Calculations on BiSc(BO<sub>3</sub>)<sub>2</sub> [R-3] with hybrid DFT (HSE06) yield a calculated E<sub>g</sub> of 5.13 eV. Calculations on Nb<sub>3</sub>Co<sub>2</sub>Cu [P-3m1] with DFT (r2SCAN) yield a frequency of the lowest Γ-point optical mode (negative values denote imaginary frequencies) of 114.2 cm^-1.